Computed values

Mg2MnSe3 (space group Imm2); r2SCAN+rVV10; elastic constant (C44) 23.5 GPa; elastic constant (C55) 23.6 GPa; elastic constant (C66) 9.2 GPa
YSiF7 (space group P21, no. 4); r²SCAN; elastic constant (C11) 137 GPa; elastic constant (C12) 70.4 GPa; elastic constant (C13) 56.4 GPa; elastic constant (C22) 89.2 GPa; elastic constant (C23) 24.7 GPa; elastic constant (C33) 178 GPa